{"compound": "yttrium scandium selenide (YSc₆Se₈)", "space_group": "Fm3̄m, no. 225", "system": "anion: Se", "method": "r2SCAN", "ΔE_hydrolysis (to H₂Se) [eV per H₂O]": -0.42}